Computed values

Within r2SCAN+rVV10, hexagonal rubidium barium nitride RbBa3N in P6_3/mmc is found to have a total spin moment per formula unit of 0.00 μB.